DFT results

At the r2SCAN with HSE06 band edges level, substitutional zirconium on the bismuth site (ZrBi) in Bi12SnO20 (bismuth tin oxide) (space group I23) (at the defect's most favorable μ limit) shows a formation energy with Fermi level at valence band top (charge +1) of -0.80 eV and a formation energy with Fermi level at valence band top (charge -1) of 4.47 eV.

At the r2SCAN level, CaPdO5As (space group P-1) shows an energy above hull of 79 meV/atom, a cohesive energy of 4.55 eV/atom and a density of 4.95 g/cm³.

According to r2SCAN+SOC, C4H4N4O2 (space group Pccn) has a valence spin splitting of 0.00 meV, a valence spin splitting coefficient α of 0.00 eV Å, a conduction spin splitting of 0.00 meV and a conduction spin splitting coefficient α of 0.00 eV Å.

According to r2SCAN+U, SrMgCoP2O8 (space group P-1) has a field gradient Vzz (Sr) of 6.77 ×10²¹ V/m², a field gradient's asymmetry (Sr) of 0.99, a quadrupole coupling size (Sr) of 49.9 MHz, a highest NQR line (Sr) of 7.62 MHz, a field gradient Vzz (Mg) of -1.99 ×10²¹ V/m² and a field gradient's asymmetry (Mg) of 0.42.

According to r2SCAN+U, NbVMoO6 (niobium vanadium molybdenum oxide) (space group C2/c) has an electrons per atom (filled shells, O 2p) of 4.9 and a band centre from the valence band top (filled shells, O 2p) of -4.40 eV.

According to r2SCAN+U+rVV10, Cs2LiMnCl6 (cesium lithium manganese chloride) (space group C2/m) has a mean electron effective mass of 3.90 m_e.

According to r2SCAN, RbK2Zn2F7 (space group I4/mmm) has a mean Bader basin volume (Rb) of 21.3 Å³, a mean Bader basin volume (K) of 19.1 Å³, a mean Bader basin volume (Zn) of 8.4 Å³ and a mean Bader basin volume (F) of 14.2 Å³.

According to HSE06, BaMnFeF7 (barium manganese iron fluoride) (space group Cc) has a sizes of the largest moments within atomic spheres (Mn) of 4.21 μB, a sizes of the largest moments within atomic spheres (Fe) of 4.08 μB and a sizes of the largest moments within atomic spheres (F) of 0.11 μB.

At the r2SCAN level, Ag2InGaSe4 (silver indium gallium selenide) (space group I-42m) shows a density of 5.634 g/cm³, a mean distance to the nearest neighbour of 2.509 Å, a lattice constant a of 5.789 Å, a lattice constant c of 12.60 Å and a mean distance from the Se site to its 4 nearest neighbours of 2.585 Å.

At the r2SCAN level, Ba3In2O5F2 (space group I4/mmm) shows a mean Bader basin volume (Ba) of 24.5 Å³, a mean Bader basin volume (In) of 11.4 Å³, a mean Bader basin volume (O) of 14.1 Å³ and a mean Bader basin volume (F) of 16.8 Å³.

At the r2SCAN level, Sc8PTe4S3 (space group R-3m) shows a mean Bader basin volume (Sc) of 11.6 Å³, a mean Bader basin volume (P) of 28.4 Å³, a mean Bader basin volume (Te) of 35.9 Å³ and a mean Bader basin volume (S) of 26.2 Å³.

At the r2SCAN with HSE06 band edges level, S vacancy in chalcopyrite AgGaS2 (space group I-42d) (in the growth that favours it most) shows a formation energy with Fermi level in mid gap of 1.56 eV.